Simulation summary

Compound & Space group & Method & Cell volume [Å³] & Number of atoms in the cell \\
\hline
Ti & #229 & GGA-PBE & 34.49 & 2 \\